Within DD-RSH-CAM, V_Ta in barium yttrium tantalate (Fm-3m) (remark: The perfect crystal gains by a distortion that a defect or a carrier set off in another calculation, so it is probably unstable at 0 K, and these numbers are for the undistorted form) is found to have a (3+/2+) charge transition level above the VBM of 2.19 eV, a (3+/2+) charge transition level below the CBM of 4.03 eV, a (2+/-) charge transition level above the VBM of 2.40 eV and a (2+/-) charge transition level below the CBM of 3.82 eV.